| crystal | symmetry | theory | result | experiment |
|---|---|---|---|---|
| LiPdSn2 intermetallic | R3m, rhombohedral | r2SCAN meta-GGA | shear elastic modulus 24 GPa; elastic modulus 63 GPa | - |
| Cu3Ag3P2S8 | P1, triclinic | r2SCAN+rVV10 | shear elastic modulus 22 GPa; elastic modulus 59 GPa | - |
| Sr2FeF7 (strontium iron fluoride) | P2_1/c, monoclinic | r2SCAN+U | shear elastic modulus 36.6 GPa; elastic modulus 95.2 GPa; Poisson's ratio σ 0.30; mass density 4.56 g/cm³; bulk modulus of elasticity 79.1 GPa; elastic anisotropy (universal index) 0.24 | - |
| MnTi2S6 | P-3m1 | r2SCAN meta-GGA | shear elastic modulus 22 GPa; elastic modulus 53 GPa | - |
| MgZnSn intermetallic | P6_3mc, hexagonal | r2SCAN meta-GGA | shear elastic modulus 21.2 GPa; elastic modulus 56.4 GPa; Poisson's ratio σ 0.33; mass density 5.46 g/cm³; bulk modulus of elasticity 55.7 GPa; elastic anisotropy (universal index) 0.79 | - |
| ordered Ga0.8Al0.2Sb | R3m, rhombohedral | r2SCAN+rVV10 | shear elastic modulus 34.3 GPa; elastic modulus 85.4 GPa; Poisson's ratio σ 0.25; mass density 5.31 g/cm³; bulk modulus of elasticity 56.1 GPa; elastic anisotropy (universal index) 0.42 | - |
| YRh2Ga2 intermetallic | I4/mmm, tetragonal | r2SCAN meta-GGA | shear elastic modulus 46.3 GPa; elastic modulus 124 GPa; Poisson's ratio σ 0.34; mass density 8.18 g/cm³; bulk modulus of elasticity 130 GPa; elastic anisotropy (universal index) 0.39 | - |
| Ta6MnRu intermetallic | I4/mmm, tetragonal | r2SCAN meta-GGA | shear elastic modulus 96.3 GPa; elastic modulus 254 GPa; Poisson's ratio σ 0.32; mass density 15.6 g/cm³; bulk modulus of elasticity 230 GPa; elastic anisotropy (universal index) 0.05 | - |
| VMnNiPt intermetallic | Pmmm, orthorhombic | r2SCAN meta-GGA | shear elastic modulus 105 GPa; elastic modulus 264 GPa; Poisson's ratio σ 0.26; mass density 11.4 g/cm³; bulk modulus of elasticity 179 GPa; elastic anisotropy (universal index) 0.98 | - |
| (NH4)2Zn(H2P2O7)2·2H2O | P-1 | r2SCAN+rVV10 | shear elastic modulus 15.5 GPa; elastic modulus 38.5 GPa; Poisson's ratio σ 0.25; mass density 2.29 g/cm³; bulk modulus of elasticity 22.4 GPa; elastic anisotropy (universal index) 2.6 | - |
| Y3MgAg3In2 intermetallic | Amm2, orthorhombic | r2SCAN meta-GGA | shear elastic modulus 28.4 GPa; elastic modulus 75.4 GPa; Poisson's ratio σ 0.33; mass density 6.69 g/cm³; bulk modulus of elasticity 72.1 GPa; elastic anisotropy (universal index) 2.4 | - |
| Cs4CdNi3F12 (cesium cadmium nickel fluoride) | R-3m, rhombohedral | r2SCAN+U | shear elastic modulus 24.8 GPa; elastic modulus 64.4 GPa; Poisson's ratio σ 0.30; mass density 5.21 g/cm³; bulk modulus of elasticity 53.8 GPa; elastic anisotropy (universal index) 0.07 | - |
| Mg2NiO3 (magnesium nickel oxide) | P-3m1, trigonal | r2SCAN+U | shear elastic modulus 126 GPa; elastic modulus 306 GPa; Poisson's ratio σ 0.22; mass density 4.65 g/cm³; bulk modulus of elasticity 181 GPa; elastic anisotropy (universal index) 0.02 | - |
| Ti2WIn | Fm-3m | r2SCAN meta-GGA | shear elastic modulus 52 GPa; elastic modulus 141 GPa | - |
| rutile MoO2 | P42/mnm | r2SCAN+U | shear elastic modulus 99.7 GPa; elastic modulus 263 GPa; Poisson's ratio σ 0.32; mass density 6.13 g/cm³; bulk modulus of elasticity 242 GPa; elastic anisotropy (universal index) 2.1 | MoO2 (monoclinic, P21/c): density 6.44 g/cm³ |
| WMoTeSe2S | P3m1 | r2SCAN+rVV10 | shear elastic modulus 35.4 GPa; elastic modulus 86.4 GPa; Poisson's ratio σ 0.22; mass density 7.83 g/cm³; bulk modulus of elasticity 39.9 GPa; elastic anisotropy (universal index) 3.7 | - |
| C20H17ClN2O4 | P1, triclinic | r2SCAN+rVV10 | shear elastic modulus 4.7 GPa; elastic modulus 12.8 GPa; Poisson's ratio σ 0.36; mass density 1.53 g/cm³; bulk modulus of elasticity 13.5 GPa; elastic anisotropy (universal index) 3.8 | - |
| MnCuAuZn intermetallic | F-43m, cubic | r2SCAN meta-GGA | shear elastic modulus 22.0 GPa; elastic modulus 62.4 GPa; Poisson's ratio σ 0.42; mass density 10.9 g/cm³; bulk modulus of elasticity 126 GPa; elastic anisotropy (universal index) 67 | - |
| BaTi(PO4)2 | P-3m1 | r2SCAN meta-GGA | shear elastic modulus 40.1 GPa; elastic modulus 103 GPa; Poisson's ratio σ 0.29; mass density 3.68 g/cm³; bulk modulus of elasticity 68.3 GPa; elastic anisotropy (universal index) 0.81 | - |
| B1 lanthanum monoarsenide | - | r2SCAN meta-GGA | shear elastic modulus 44 GPa; elastic modulus 109 GPa | - |
| strontium dialuminate | C2/c, monoclinic | r2SCAN meta-GGA | shear elastic modulus 53 GPa; elastic modulus 137 GPa | - |
| YTaCo4B4 (yttrium tantalum cobalt boride) | P4/mmm, tetragonal | r2SCAN meta-GGA | shear elastic modulus 147 GPa; elastic modulus 356 GPa; Poisson's ratio σ 0.21; mass density 8.62 g/cm³; bulk modulus of elasticity 200 GPa; elastic anisotropy (universal index) 0.26 | - |
| CsErCdTe3 (cesium erbium cadmium telluride) | Cmcm, orthorhombic | r2SCAN+rVV10 | shear elastic modulus 15.1 GPa; elastic modulus 37.0 GPa; Poisson's ratio σ 0.23; mass density 6.04 g/cm³; bulk modulus of elasticity 21.2 GPa; elastic anisotropy (universal index) 0.87 | density 6.016 g/cm³ (orthorhombic, X-ray density) |
| VRhAs (vanadium rhodium arsenide) | Pnma, orthorhombic | r2SCAN meta-GGA | shear elastic modulus 87.1 GPa; elastic modulus 223 GPa; Poisson's ratio σ 0.28; mass density 8.62 g/cm³; bulk modulus of elasticity 168 GPa; elastic anisotropy (universal index) 0.11 | - |
| HfRuGa5 intermetallic | P4/mmm, tetragonal | r2SCAN meta-GGA | shear elastic modulus 49.7 GPa; elastic modulus 131 GPa; Poisson's ratio σ 0.32; mass density 8.93 g/cm³; bulk modulus of elasticity 122 GPa; elastic anisotropy (universal index) 0.61 | - |
| CuLaSeS | P2_1/c, monoclinic | r2SCAN meta-GGA | shear elastic modulus 34.7 GPa; elastic modulus 88.9 GPa; Poisson's ratio σ 0.28; mass density 5.98 g/cm³; bulk modulus of elasticity 66.0 GPa; elastic anisotropy (universal index) 0.69 | - |
| Ru7B3 (ruthenium boride) | P6_3mc, hexagonal | r2SCAN meta-GGA | shear elastic modulus 117 GPa; elastic modulus 312 GPa | - |
| Sc2InTe4 (scandium indium telluride) | Cmcm, orthorhombic | r2SCAN+rVV10 | shear elastic modulus 22.3 GPa; elastic modulus 57.9 GPa; Poisson's ratio σ 0.30; mass density 5.79 g/cm³; bulk modulus of elasticity 48.2 GPa; elastic anisotropy (universal index) 1.2 | - |
| Sc2CoAl4Si2 | I4/mmm | r2SCAN meta-GGA | shear elastic modulus 73.1 GPa; elastic modulus 179 GPa; Poisson's ratio σ 0.23; mass density 3.52 g/cm³; bulk modulus of elasticity 109 GPa; elastic anisotropy (universal index) 0.12 | - |
| MgPd4Zn8 intermetallic | I4/mmm, tetragonal | r2SCAN meta-GGA | shear elastic modulus 36.8 GPa; elastic modulus 99.3 GPa; Poisson's ratio σ 0.35; mass density 8.05 g/cm³; bulk modulus of elasticity 110 GPa; elastic anisotropy (universal index) 1.3 | - |
| silicon(II) sulfide | Cmc2_1, orthorhombic | r2SCAN+D4 | shear elastic modulus 21 GPa; elastic modulus 51 GPa | - |
| Ba3La2C5O15F2 | C2/m, monoclinic | r2SCAN meta-GGA | shear elastic modulus 33.3 GPa; elastic modulus 86.6 GPa; Poisson's ratio σ 0.30; mass density 4.70 g/cm³; bulk modulus of elasticity 71.5 GPa; elastic anisotropy (universal index) 0.76 | - |